DFT results

With DFT-r2SCAN, we obtain for Ag6ZrF12 (space group R-3) a (ρλ)_max (worst transport axis) of 190 ×10⁻¹⁶ Ω m² and a spin polarisation of the current of -100 %.

With DFT-r2SCAN, we obtain for Sr2CaPd7B2 (space group R-3m) a volume of 17.3 Å3/atom.

With DFT-PBEsol, we obtain for MgCdZn3SSe4 (space group Cm) an ε∞ (isotropic average) of 6.606 and a polarization-averaged long-wavelength refractive index of 2.570.

With r2SCAN + SOC, we obtain for electrons in NdAlO3 (space group R-3c) a maximum S²σ/τ at 300 K of 8.5 ×10¹⁰ W/(m K² s), a maximum S²σ/τ at 600 K of 23 ×10¹⁰ W/(m K² s) and a maximum S²σ/τ at 900 K of 40 ×10¹⁰ W/(m K² s).

Calculations on ZnPbHg2SeTe3 (space group Pmm2) with DFT-HSE06 yield a calculated bandgap energy of 0.48 eV.

With MS0, we obtain for In3P2As (space group #44) a calculated bandgap energy of 0.62 eV.

With DFT-HSE06, we obtain for Na4Au2SbP (space group Amm2) a calculated bandgap energy of 0.73 eV.

Calculations on Li3Pb (space group Fm-3m) with DFT-r2SCAN yield an unscreened Drude plasma frequency ħω_p of 5.86 eV, an energy of the lowest plasmon mode of 2.08 eV, a spectral width of the transmission window above the plasmon of 0.57 eV, a plasmonic FOM (−Re ε/Im ε) at 633 nm of 1.5, a solar-weighted absorptance of an optically thick sample of 35 % and a daylight transmittance of a 10 nm film of 87 %.

With r2SCAN+rVV10, we obtain for PtAgBi6 (space group #148) (remark: metallic, and in good metals electrons carry most of the heat) a B/G of 4.29, a P-wave velocity VP of 2.34 km/s, a transverse elastic wave velocity vt of 0.99 km/s, a Debye velocity of 1.12 km/s, a Debye temperature (ΘD) of 109 K and a minimum lattice thermal conductivity of 0.26 W/m·K.

With DFT-r2SCAN, we obtain for Sc3SiC (space group #221) a zz component of the Sc electric-field-gradient tensor in its principal axis system of -12.4 ×10²¹ V/m², an EFG asymmetry parameter η at the Sc site of 0.00, a size of the Sc NMR quadrupolar coupling CQ of 66.0 MHz, a maximum scandium nuclear quadrupole resonance (NQR) frequency of 14.1 MHz, a zz component of the Si electric-field-gradient tensor in its principal axis system of 0.00 ×10²¹ V/m² and a zz component of the C electric-field-gradient tensor in its principal axis system of 0.00 ×10²¹ V/m².

With r2SCAN+rVV10, we obtain for NaMgHgSbTe (space group P3m1) a net magnetic moment μ of 0.00 μB per atom.

Calculations on TiCu4Au (space group #216) with DFT-r2SCAN yield an E_f of -0.15 eV atom⁻¹.

With DFT-r2SCAN, we obtain for TlSbF6 (space group R-3m) (started as C2/m) a polycrystalline shear modulus in the Voigt-Reuss-Hill approximation of 8.38 GPa, an aggregate Young's modulus Y (VRH) of 22.47 GPa, a single-crystal elastic constant C11 of 44.69 GPa, a single-crystal elastic constant C12 of 20.79 GPa and a single-crystal elastic constant C13 of 10.87 GPa.

With r2SCAN+rVV10, we obtain for (C4H10O2N)Cl·H2O (space group #1) a calculated minimum direct energy gap of 5.51 eV.

With DFT-r2SCAN, we obtain for Sc8CoCu2 (space group #12) a volume of 20.0 Å3/atom.

With r2SCAN+rVV10, we obtain for TiO2(001) (anatase structure) covered by Cr(110) a vertical distance across the interface of 1.37 Å.

Calculations on FeSb2Se4 (space group #12) with r2SCAN+rVV10 yield a modulus of rigidity of 11 GPa and a Young's modulus of 30 GPa.

Calculations on Mn2ZnC (space group #129) with PBEsol+DMFT at 600 K with a fixed double counting yield a magnetic-ion contribution to the states at the poorer edge of the DMFT gap (0 if there is no gap or a wide band sets it) of 0.00 %.

Calculations on La2O2(O2) (space group #12) (at T = 600 K) with DFT-r2SCAN yield a median heat-carrier MFP of 14 nm, a median group velocity of heat-carrying phonons of 2.7 km/s and a median τ of heat-carrying phonons of 4.9 ps.

Calculations on holes in SrBe3O4 (space group P-62c) with HSE06 + SOC yield a maximum S²σ/τ at 300 K of 16 ×10¹⁰ W/(m K² s) and a maximum S²σ/τ at 600 K of 34 ×10¹⁰ W/(m K² s).

Calculations on Sr2Au2AsSb (space group #187) with TM (remark: doubtful: it includes the strain energy of another functional's geometry) yield an E_f of -0.86 eV atom⁻¹.

With DFT-r2SCAN, we obtain for Sr3Al2P4 (space group #15) (at T = 300 K) a frequency ω at which the normalized cumulative κL of 100 nm grains reaches 50% of 51 cm⁻¹ and a frequency ω at which the normalized cumulative κL of 100 nm grains reaches 90% of 184 cm⁻¹.

With r2SCAN+rVV10 with HSE06 band edges, we obtain for Mg_La in La4Bi2S9 (space group #62) (4c site at fractional coordinates (0.32, 0.25, 0.27), growth optimized for forming this defect) a ΔEf(q = +1) with the Fermi energy at the VBM of 1.39 eV and a ΔEf(q = -1) with the Fermi energy at the VBM of 2.11 eV.

Calculations on the Al0.8125In0.1875As/GaSb0.3125P0.6875 heterojunction on GaAs(110) with HSE06 + SOC yield a ΔEc (second layer relative to the first layer) of 0.207 eV, a ΔEv (first layer relative to the second layer) of -0.510 eV, a calculated energy gap of the first layer of 1.779 eV and a calculated energy gap of the second layer of 1.477 eV.